DFT results

DFT-PBEsol run on AlGa3P4 [I-42m] finished: average high-frequency dielectric constant = 10.00, n∞ (orientational average) = 3.163
DFT-PBEsol run on In2NaI2Cl [C2/c] finished: average high-frequency dielectric constant = 7.056, n∞ (orientational average) = 2.656
r2SCAN+D4 run on Al2Ga4P3As3 [P-4m2], +4.5% uniaxial strain along [100] (remark: doubtful) finished: average high-frequency dielectric constant = 9.592, n∞ (orientational average) = 3.097
DFT-PBEsol run on Sr4Te3S [Pm-3m] finished: average high-frequency dielectric constant = 5.938, n∞ (orientational average) = 2.437, birefringence n∥ − n⊥ relative to the optic axis = 0.000
DFT-PBEsol run on Bi4O7 [P-1], -3% biaxial strain in the (100) plane (remark: doubtful) finished: average high-frequency dielectric constant = 7.333, n∞ (orientational average) = 2.708
r2SCAN+D3(BJ) run on Cs3TaS2Se2 [Fmm2] finished: average high-frequency dielectric constant = 3.469, n∞ (orientational average) = 1.862
SG4 run on LaTeO4F [C2/m] finished: average high-frequency dielectric constant = 3.030, n∞ (orientational average) = 1.741
DFT (LDA) run on IrCdNaH6 [F-43m], on the lattice of NaMgIrH6 finished: average high-frequency dielectric constant = 5.366, n∞ (orientational average) = 2.316, birefringence n∥ − n⊥ relative to the optic axis = 0.000